Ti2NiPt2CuAl2 (P-4m2) | r²SCAN | ΔE$_{hull}$ 9 meV atom⁻¹ | E$_{coh}$ 5.36 eV atom⁻¹ | DOS at the Fermi level 0.54 per eV per atom | γ$_{band}$ 10.16 mJ/(mol K²) | density ρ 9.74 g/cm3 | ΔH$_{f}$ (incl. SOC) -0.796 eV atom⁻¹
ThMn$_{2}$Na$_{3}$Se$_{6}$ (C2/m, No. 12) | r²SCAN | ΔE$_{hull}$ 39 meV atom⁻¹ | E$_{coh}$ 3.91 eV atom⁻¹ | DOS at the Fermi level 0.32 per eV per atom | γ$_{band}$ 9.1 mJ/(mol K²) | density ρ 5.11 g/cm3 | ΔH$_{f}$ (incl. SOC) -1.346 eV atom⁻¹
Ru$_{2}$Y$_{3}$Ge$_{7}$ (Cmmm, No. 65) | r²SCAN | ΔE$_{hull}$ 50 meV atom⁻¹ | E$_{coh}$ 4.96 eV atom⁻¹ | DOS at the Fermi level 0.37 per eV per atom | γ$_{band}$ 10.4 mJ/(mol K²) | density ρ 6.94 g/cm3
PtLi$_{2}$Br$_{5}$ (Cmcm, No. 63) | r2SCAN+rVV10 | ΔE$_{hull}$ 58 meV atom⁻¹ | E$_{coh}$ 3.09 eV atom⁻¹ | DOS at the Fermi level 0.06 per eV per atom | γ$_{band}$ 1.12 mJ/(mol K²) | density ρ 4.85 g/cm3 | ΔH$_{f}$ (incl. SOC) -0.985 eV atom⁻¹
PuCm$_{6}$O$_{12}$ (R-3, No. 148) | r²SCAN | ΔE$_{hull}$ 0.0 meV atom⁻¹ | E$_{coh}$ 6.58 eV atom⁻¹ | DOS at the Fermi level 0.39 per eV per atom | γ$_{band}$ 1.12 ×10⁻⁴ k_B/K per atom | density ρ 11.06 g/cm3 | M$_{tot}$ 44 μB per formula unit
Mg$_{2}$Ge (P4/nmm, No. 129) | r²SCAN | ΔE$_{hull}$ 129 meV atom⁻¹ | E$_{coh}$ 2.66 eV atom⁻¹ | DOS at the Fermi level 0.27 per eV per atom | γ$_{band}$ 1.92 mJ/(mol K²) | density ρ 3.30 g/cm3 [measured: Mg2Ge (antifluorite, Fm-3m): density 3.08 g/cm³]
Sn$_{2}$Ti$_{8}$Sb (C2/m, No. 12) | r²SCAN | ΔE$_{hull}$ 47 meV atom⁻¹ | E$_{coh}$ 4.58 eV atom⁻¹ | DOS at the Fermi level 0.56 per eV per atom | γ$_{band}$ 14.5 mJ/(mol K²) | density ρ 6.12 g/cm3 | ΔH$_{f}$ (incl. SOC) -0.353 eV atom⁻¹
Mg8NiCu2 (C2/m) | r²SCAN | ΔE$_{hull}$ 68 meV atom⁻¹ | E$_{coh}$ 2.40 eV atom⁻¹ | DOS at the Fermi level 0.36 per eV per atom | γ$_{band}$ 9.3 mJ/(mol K²) | density ρ 3.16 g/cm3